Computed values

According to PBEsol+DMFT, hexagonal MoPtSe$_4$ (molybdenum platinum selenide) (P$\bar{6}$m2, hexagonal) has an electronic specific heat coefficient of 9.132 mJ/(mol K²).

At the PBEsol+DMFT level, LiCu2AgO4 (Pmm2) shows an electronic specific heat coefficient of 27.264 mJ/(mol K²).

At the PBEsol+DMFT level, rhombohedral Zr$_2$VSe$_6$ (zirconium vanadium selenide) (R$\bar{3}$, rhombohedral) shows an electronic specific heat coefficient of 49.986 mJ/(mol K²).

According to PBEsol+DMFT, tetragonal Zr$_2$RuPt$_3$Si$_4$ (zirconium ruthenium platinum silicide) (P$\bar{4}$m2, tetragonal) has an electronic specific heat coefficient of 7.99 mJ/(mol K²).

At the PBEsol+DMFT level, tetragonal Mg-Ti-Au compound Mg$_2$TiAu$_3$ (P4/mmm, tetragonal) shows an electronic specific heat coefficient of 18.462 mJ/(mol K²).

At the PBEsol+DMFT level, orthorhombic Ti-Al-Sn compound Ti$_6$AlSn (Pmm2, orthorhombic) shows an electronic specific heat coefficient of 21.848 mJ/(mol K²).

According to PBEsol+DMFT, tetragonal Sc-Nb-Fe compound ScNb$_4$Fe$_5$ (P4/mmm, tetragonal) (uniaxial [100] strain of -1.2%) has an electronic specific heat coefficient of 65.61 mJ/(mol K²).

At the PBEsol+DMFT level, monoclinic Hf$_2$TiN$_2$ (hafnium titanium nitride) (C2/m, monoclinic) shows an electronic specific heat coefficient of 5.150 mJ/(mol K²).